Task: estimate the PBEsol result for calcite-type AlBO₃.
Answer: average sound velocity vm 6.89 km s⁻¹, maximum sound velocity over all directions 11.91 km s⁻¹, slowest speed of sound in any crystal direction 5.40 km s⁻¹, longitudinal acoustic impedance of the polycrystalline aggregate 38.1 MRayl and Cahill–Watson–Pohl κL,min at T = 300 K 1.84 W/mK

Q: What does PBEsol give for As4 Co4 Cs1 Na1 (P4/mmm, tetragonal) (remark: metallic, and in good metals electrons carry most of the heat)?
A: The average sound velocity vm is 2.42 km s⁻¹, the maximum sound velocity over all directions is 4.82 km s⁻¹, the slowest speed of sound in any crystal direction is 1.94 km s⁻¹, the longitudinal acoustic impedance of the polycrystalline aggregate is 24.6 MRayl and the Cahill–Watson–Pohl κL,min at T = 300 K is 0.64 W/mK.